Within r2SCAN + SOC, Sc<sub>2</sub>ZrTiO (P4/mmm, #123) is found to have an orbital contribution to the Zr magnetic moment with spins oriented along the a axis of -0.007 μ_B. VRuPt<sub>2</sub> (Pmmn, #59) was studied in r2SCAN + SOC, where its orbital moment of V for c-axis magnetisation equals 0.012 μ_B and its μ<sub>orb</sub> of V (spins ∥ b) equals 0.000 μ_B. Within r2SCAN + SOC, BiFeCr<sub>2</sub>O<sub>8</sub> (C2/m, #12) is found to have a μ<sub>orb</sub> of Cr (spins ∥ b) of -0.039 μ_B. NaLi<sub>3</sub>MnN<sub>3</sub> (R-3, #148) was studied in r2SCAN + SOC, where its orbital moment of Mn for c-axis magnetisation equals -0.013 μ_B and its orbital contribution to the Mn magnetic moment with spins oriented along the a axis equals -0.015 μ_B. VCo<sub>2</sub>Pd (R-3m, #166) was studied in r2SCAN + SOC, where its orbital moment of Co for c-axis magnetisation equals 0.060 μ_B, its orbital moment of Pd for c-axis magnetisation equals 0.011 μ_B and its orbital contribution to the Co magnetic moment with spins oriented along the a axis equals 0.055 μ_B. Within r2SCAN + SOC, D03 Fe<sub>3</sub>Ge is found to have an orbital contribution to the Ge magnetic moment with spins oriented along the a axis of 0.002 μ_B. Mn<sub>3</sub>Co (Immm, #71) was studied in r2SCAN + SOC, where its orbital contribution to the Co magnetic moment with spins oriented along the a axis equals 0.049 μ_B and its μ<sub>orb</sub> of Co (spins ∥ b) equals 0.048 μ_B. Within r2SCAN + SOC, ordered ZrFeCoGa<sub>0.5</sub>Al<sub>0.5</sub> (P-4m2, #115) is found to have an orbital moment of Fe for c-axis magnetisation of 0.053 μ_B, an orbital moment of Co for c-axis magnetisation of 0.047 μ_B and an orbital contribution to the Co magnetic moment with spins oriented along the a axis of 0.043 μ_B. BiCr<sub>2</sub>TaO<sub>8</sub> (Cmmm, #65) was studied in r2SCAN + SOC, where its μ<sub>orb</sub> of Cr (spins ∥ b) equals -0.035 μ_B and its orbital moment of Cr for c-axis magnetisation equals -0.036 μ_B. CoRuSe<sub>4</sub> (P2<sub>1</sub>/c, #14) was studied in r2SCAN + SOC, where its μ<sub>orb</sub> of Co (spins ∥ b) equals 0.050 μ_B. Within r2SCAN + SOC, LaCr4C4 (I4/m) is found to have an orbital moment of Cr for c-axis magnetisation of -0.007 μ_B. CoNi<sub>2</sub>Al<sub>3</sub> (P4/mmm, #123) was studied in r2SCAN + SOC, where its orbital moment of Ni for c-axis magnetisation equals 0.003 μ_B and its orbital contribution to the Ni magnetic moment with spins oriented along the a axis equals 0.008 μ_B. Within r2SCAN + SOC, LiInCr4S8 (F-43m) is found to have an orbital contribution to the Cr magnetic moment with spins oriented along the a axis of -0.019 μ_B. MnNi2Ir (I-4m2) was studied in r2SCAN + SOC, where its orbital moment of Mn for c-axis magnetisation equals 0.031 μ_B and its orbital contribution to the Mn magnetic moment with spins oriented along the a axis equals 0.051 μ_B. VMoPt<sub>2</sub> (P4/mmm, #123) was studied in r2SCAN + SOC, where its orbital moment of V for c-axis magnetisation equals -0.017 μ_B, its orbital moment of Pt for c-axis magnetisation equals 0.009 μ_B, its orbital contribution to the V magnetic moment with spins oriented along the a axis equals 0.000 μ_B and its orbital contribution to the Pt magnetic moment with spins oriented along the a axis equals 0.004 μ_B. VIr<sub>3</sub>In<sub>2</sub> (P4/mmm, #123) was studied in r2SCAN + SOC, where its orbital moment of V for c-axis magnetisation equals 0.063 μ_B and its orbital contribution to the V magnetic moment with spins oriented along the a axis equals 0.034 μ_B. FeCoNiPt (Pmmm, #47) was studied in r2SCAN + SOC, where its orbital moment of Co for c-axis magnetisation equals 0.078 μ_B and its orbital moment of Pt for c-axis magnetisation equals 0.081 μ_B. NiCoTe<sub>2</sub> (P-4m2, #115) was studied in r2SCAN + SOC, where its orbital moment of Co for c-axis magnetisation equals 0.115 μ_B and its orbital contribution to the Co magnetic moment with spins oriented along the a axis equals 0.112 μ_B. Gd<sub>2</sub>GeBr<sub>2</sub> (P-3m1, #164) was studied in r2SCAN + SOC, where its orbital contribution to the Gd magnetic moment with spins oriented along the a axis equals 0.009 μ_B. Within r2SCAN + SOC, BaMnGa<sub>3</sub> (Pm-3m, #221) is found to have an orbital contribution to the Mn magnetic moment with spins oriented along the a axis of 0.009 μ_B. Within r2SCAN + SOC, LaCoNi (P-6m2, #187) is found to have a Co orbital moment for magnetization along [120] of 0.080 μ_B, a Ni orbital moment for magnetization along [120] of 0.014 μ_B, an orbital contribution to the Co magnetic moment with spins oriented along the a axis of 0.071 μ_B and an orbital contribution to the Ni magnetic moment with spins oriented along the a axis of 0.013 μ_B. Within r2SCAN + SOC, Sr<sub>2</sub>CuZnO<sub>2</sub>Se<sub>2</sub> (P3m1, #156) is found to have an orbital moment of Cu for c-axis magnetisation of 0.016 μ_B and an orbital contribution to the Cu magnetic moment with spins oriented along the a axis of 0.042 μ_B. Within r2SCAN + SOC, Ni2Pd4Cu3 (C2/m) is found to have a μ<sub>orb</sub> of Ni (spins ∥ b) of 0.075 μ_B. Within r2SCAN + SOC, Hf<sub>2</sub>FeRh (Fm-3m, #225) is found to have an orbital moment of Fe for c-axis magnetisation of 0.018 μ_B, an orbital moment of Rh for c-axis magnetisation of 0.020 μ_B and an orbital contribution to the Fe magnetic moment with spins oriented along the a axis of 0.020 μ_B. K<sub>2</sub>CuF<sub>8</sub> (C2/m, #12) was studied in r2SCAN + SOC, where its orbital moment per Cu atom for M ∥ [0.53 0 1] equals 0.008 μ_B and its Cu orbital moment for magnetization along [3 0 −2] equals 0.039 μ_B. ZrNbNi<sub>2</sub>Ge<sub>4</sub> (P4mm, #99) was studied in r2SCAN + SOC, where its orbital moment of Zr for c-axis magnetisation equals 0.000 μ_B, its orbital moment of Ni for c-axis magnetisation equals 0.037 μ_B, its orbital contribution to the Zr magnetic moment with spins oriented along the a axis equals -0.003 μ_B, its orbital contribution to the Nb magnetic moment with spins oriented along the a axis equals -0.002 μ_B and its orbital contribution to the Ni magnetic moment with spins oriented along the a axis equals 0.025 μ_B.